Computed values

[rVV10] monoclinic Bi₂Sb₂SSeTe₄ in #8: cell volume = 647.6 Å³, number of atoms in the cell = 20